RuB in P-6m2
functional: revTPSS
cell volume: 19.92 Å³
number of atoms in the cell: 2

AcSCl in F-43m
functional: DFT (PBEsol)
unit cell volume: 336.8 Å³
number of atoms in the cell: 12

α-Na<sub>2</sub>B<sub>4</sub>O<sub>7</sub>
functional: r2SCAN meta-GGA
volume of the conventional unit cell: 581.4 Å³
number of formula units Z: 4

Fe6SiGe2 in P-62m
functional: WC
unit cell volume: 107.2 Å³
number of formula units Z: 1

Li<sub>2</sub>TaNbO<sub>6</sub> in R-3
functional: DFT (PBE)
unit cell volume (hexagonal axes): 324.2 Å³
number of formula units Z: 3

ScTi<sub>2</sub>B<sub>6</sub> in P6/mmm
functional: r2SCAN+rVV10
unit cell volume: 161.1 Å³
number of atoms in the cell: 18

HfZrAl in Pm
functional: HSE06 hybrid DFT
volume of the unit cell (Z = 2): 124.8 Å³

Na<sub>2</sub>K<sub>2</sub>SSe in P4mm
functional: r2SCAN meta-GGA
conventional cell volume: 174.3 Å³
number of formula units Z: 1
volume per atom: 29.05 Å³

Pb<sub>2</sub>HfSnO<sub>6</sub> in Pmm2
functional: MACE-MPA-0 (machine-learned potential)
conventional cell volume: 144.7 Å³
number of formula units Z: 1

CoN in F-43m
functional: PET-OMat-S (machine-learned potential)
volume of the unit cell: 76.71 Å³
number of formula units Z: 4

Ga<sub>4</sub>AlNSb<sub>4</sub> in R3m
functional: DFT (PBEsol)
volume of the conventional unit cell (hexagonal axes, Z = 3): 757.7 Å³

Ca<sub>3</sub>La<sub>3</sub>As<sub>2</sub>PS<sub>3</sub> in Cm
functional: r2SCAN meta-GGA
cell volume V: 638.5 Å³
number of formula units Z: 2